Compound & Symmetry & Case & Theory & Remark & Result & measured \\
\hline
tetragonal Sr2Zn3Ga4Al & P-4m2 & - & r2SCAN & - & unscreened Drude ħω_p 5.41 eV; smallest principal Drude plasma energy ħω_p 4.03 eV; ħω of the lowest plasmon 12.63 eV; absorptance averaged over the solar spectrum in the opaque limit 39 %; visible transmittance T_vis at a film thickness of 10 nm 22 %; hyperbolic bandwidth 0.00 eV & - \\
trigonal CaPtIrO6 & P-31c & at 600 kelvin & r2SCAN & - & κ-weighted median phonon group velocity for transport along the least conductive direction 1.3 km s⁻¹; median phonon lifetime (heat-carrying modes, minimum-κ direction) 7.8 ps & - \\
Ti3Ag3S8 & R-3m & neutral Ti-on-Ag antisite (4-fold site), 28-atom cell & r2SCAN & - & electronic density of states near the Fermi level (within about 0.4 eV) 0.446 states/eV per atom & - \\
monoclinic Ag2ZnSiO4 & Pc & - & the study of doping limits (r²SCAN, against HSE06's band edges) & - & upper limit of the Fermi level under n-type doping, measured down from the CBM 0.137 eV; VBM-referenced Fermi energy at the hole-doping limit 0.86 eV & - \\
orthorhombic La2Al2GeS8 & Cmc2_1 & - & r2SCAN & - & phonon cutoff frequency 502 cm^-1; highest longitudinal-optic mode frequency at the Brillouin zone centre 502 cm^-1; centroid of the phonon DOS 232 cm^-1; T_D derived from the average phonon frequency 445 K; largest phonon DOS gap 57 cm^-1; zero-point energy (ZPE) 43.2 meV/atom & - \\
DyPtF7 & P21/c & - & r²SCAN shifted to the HSE06 gap & - & refractive index n (λ → ∞) 1.63; optical permittivity ε_opt 2.64; n at 589 nm 1.64; birefringence in the long-wavelength limit 0.012; birefringence at 589 nm 0.013; Abbe's number 48 & - \\
triclinic Rb2MnSe2S & P-1 & - & r2SCAN & With all its spins parallel, the crystal lies 31 meV per spin above this order in r2SCAN+rVV10, which is far less than in the model. So its spins don't follow the model, and none of these values can be relied on & critical temperature for antiferromagnetic order 48 K; mean-field transition temperature T_MF 525 K; Curie-Weiss temperature θ_CW -409 K; bandwidth of the spin-wave dispersion 58 meV; spin-wave velocity v_sw (maximum) 34 km s⁻¹ & - \\
Na3Co2SbO6 & C2/m & - & r²SCAN+U & - & Curie-Weiss temperature θ_CW 26 K & Curie-Weiss temperature = -10 K (approximate, high-temperature Curie-Weiss fit, magnetic susceptibility) \\
chalcopyrite CuGaTe2 & I-42d & ε_[001] = +0.75%, uniaxial & r2SCAN & - & strain energy 0.240 meV/atom; σ_uniaxial (tensile > 0) 0.376 GPa & - \\
tetragonal Ti5Rh4Cu & P4/mmm & - & r2SCAN & - & real part of the relative permittivity at 633 nm 0.85; absorptive part ε_2 of the complex permittivity for 633 nm light 11 & - \\
tetragonal ordered CuIn0.5Al0.5S2 & I-42m & - & r2SCAN & signs depend on the cell's orientation & clamped-ion electro-optic coefficient r41 -0.49 pm/V; clamped-ion electro-optic coefficient r63 -0.50 pm/V & - \\
CrRh4Ga3 & R-3m & - & r2SCAN & - & chromium 3d density of states at the Fermi energy per eV per chromium atom 1.02; rhodium 4d density of states at the Fermi energy per eV per rhodium atom 0.42; gallium 4s density of states at the Fermi energy per eV per gallium atom 0.007; gallium 4p density of states at the Fermi energy per eV per gallium atom 0.063 & - \\
trigonal Ti3NbZn8 & P3m1 & - & r2SCAN & - & elastic constant C11 235 GPa; elastic constant C12 71.5 GPa; elastic constant C13 72.9 GPa; elastic constant C33 236 GPa; elastic constant C44 77.8 GPa; elastic constant C14 -3.3 GPa & - \\
monoclinic RbFeNbTe3 & P2_1/m & - & r²SCAN+rVV10 & - & DOS at E_F with SOC 0.07 per eV per atom & - \\
monoclinic Ti3Ga2Al & C2/c & - & r2SCAN & - & electronic density of states at the Fermi level N(E_F) 0.42 per eV per atom & - \\
Hf6Co2N & P21/c & - & r2SCAN & - & V/N 17.3 A^3/atom & - \\
monoclinic Ba3Ca3Se5S & Cm & - & r2SCAN & - & mean separation ⟨d⟩ between sulfur and its 6 closest neighbors 3.082 Å; mean separation ⟨d⟩ between selenium and its 6 closest neighbors 3.142 Å & - \\
orthorhombic RbBeCrS3 & Cmcm & - & r2SCAN & - & net magnetization 0.00 Bohr magnetons per atom & - \\
CaLaNi2 & Amm2 & - & the RPA on the bulk modulus (on r²SCAN's orbitals) & - & bulk modulus in the random-phase approximation 49.6 GPa & - \\
wurtzite ZnS & - & - & r²SCAN0 & - & formation energy -1.09 eV atom⁻¹ & ZnS (sphalerite, F-43m): formation enthalpy = -205.98 kJ/mol (298.15 K) \\
orthorhombic SrPrCuSe2S & Cmcm & - & r²SCAN shifted to the HSE06 gap & - & index of refraction for a-polarized light (589 nm) 2.82; RI at 589 nm (along b) 2.74; index of refraction for c-polarized light (589 nm) 2.78 & - \\
trigonal ordered Cd0.25Zn0.75S0.75Te0.25 & P3m1 & - & HSE06 & - & V/N 23.5 A^3/atom & - \\
tetragonal ZnIn12Bi3 & P4/mmm & - & r2SCAN & - & Bi 6s orbital occupancy per atom 1.8; occupied Bi 6s band centre relative to E_F -10.62 eV; Bi 6p orbital occupancy per atom 3.0; occupied Bi 6p band centre relative to E_F -2.73 eV & - \\
amorphous ZnO-doped SiO2 (6 mol% ZnO) & - & - & r²SCAN+rVV10 & a learned potential made the glass; the cells have voids & k_min(300 K) in the Cahill-Pohl model 0.99 W m⁻¹ K⁻¹; high-temperature k_min from the Cahill model 1.1 W m⁻¹ K⁻¹; longitudinal acoustic (LA) sound velocity v_LA 5.52 km s⁻¹; transverse sound velocity 3.34 km s⁻¹ & - \\
orthorhombic BaSb2O6 & Fddd & - & r2SCAN & - & energy offset between the first and second valence bands 0.00 eV & - \\
orthorhombic ScPt & Pnma & - & r2SCAN & - & average Bader volume per Sc atom 10.6 Å^3; average Bader volume per Pt atom 26.4 Å^3 & - \\
Pd2PtAg2Au2 & C2/m & - & r2SCAN & - & elastic constant C46 0.3 GPa & - \\
monoclinic Li3CeSc2Se6 & C2/m & - & r²SCAN shifted to the HSE06 gap & - & computed absorption edge offset above E_g 0.53 eV; direct optical absorption onset E_onset at 10 μm⁻¹ 4.84 eV; direct absorption coefficient at 589 nm 0.00 per μm; ideal solar conversion efficiency of a 0.5 micron thick PV cell without phonon-assisted absorption 4.8 % & - \\
tetragonal Ag7Cu3 & P4mm & - & LDA & - & computed E_gap 0.00 eV & - \\
tetragonal MgMo2Si2 & P4/mbm & - & PET-OMat-S (machine-learned potential) & without LO-TO splitting & ω_max(Γ) 502 cm^-1 & - \\
antifluorite Li2Se & - & - & r2SCAN & - & average Bader charge of Li 0.88 e; average Bader charge of Se -1.76 e & - \\
LiNbO3-type MgTiO3 & - & +2.25% strain along the [1-100] axis, no transverse cell relaxation & r²SCAN+rVV10 & - & m_h* (harmonic average over directions) 2.081 m_e & - \\